At the r²SCAN level, ScRa2O3F (space group I4mm) shows an avg. on-site spring constant k of Ra of 108 N/m, an avg. on-site spring constant k of Sc of 263 N/m, an avg. on-site spring constant k of O of 126 N/m and an avg. on-site spring constant k of F of 45 N/m.
According to r²SCAN, YRuSi (space group Pnma) has an avg. on-site spring constant k of Y of 128 N/m, an avg. on-site spring constant k of Ru of 148 N/m and an avg. on-site spring constant k of Si of 145 N/m.
According to r²SCAN, MgLaB3O7 (space group Cmme) has an avg. on-site spring constant k of La of 181 N/m, an avg. on-site spring constant k of Mg of 223 N/m, an avg. on-site spring constant k of B of 480 N/m and an avg. on-site spring constant k of O of 352 N/m.
According to r²SCAN, CeNi2As2 (space group P4/nmm) has an avg. on-site spring constant k of Ce of 104 N/m, an avg. on-site spring constant k of Ni of 100 N/m and an avg. on-site spring constant k of As of 150 N/m.
At the r²SCAN level, VTi3C4 (space group Cmmm) shows an avg. on-site spring constant k of Ti of 288 N/m, an avg. on-site spring constant k of V of 192 N/m and an avg. on-site spring constant k of C of 256 N/m.
According to r²SCAN, Nb2Ba4TeO12 (space group R3m) has an avg. on-site spring constant k of Ba of 109 N/m, an avg. on-site spring constant k of Nb of 533 N/m, an avg. on-site spring constant k of Te of 688 N/m and an avg. on-site spring constant k of O of 190 N/m.
According to r2SCAN+rVV10, SnSeS (space group P63mc) has an avg. on-site spring constant k of Sn of 170 N/m, an avg. on-site spring constant k of Se of 114 N/m and an avg. on-site spring constant k of S of 109 N/m.
According to r²SCAN, zinc selenite (ZnSeO3) (space group Pnma) has an avg. on-site spring constant k of Zn of 105 N/m, an avg. on-site spring constant k of Se of 520 N/m and an avg. on-site spring constant k of O of 211 N/m.
According to r2SCAN+rVV10, MoWSe4 (space group P-6m2) has an avg. on-site spring constant k of W of 373 N/m, an avg. on-site spring constant k of Mo of 355 N/m and an avg. on-site spring constant k of Se of 197 N/m.
At the r²SCAN level, wurtzite AlN (space group P63mc) shows an avg. on-site spring constant k of Al of 352 N/m and an avg. on-site spring constant k of N of 349 N/m.
According to r²SCAN, In3CuP2S2 (space group P-4m2) has an avg. on-site spring constant k of Cu of 44 N/m, an avg. on-site spring constant k of In of 145 N/m, an avg. on-site spring constant k of P of 173 N/m and an avg. on-site spring constant k of S of 128 N/m.
According to r²SCAN, β-elemental tin has an avg. on-site spring constant k of Sn of 57 N/m.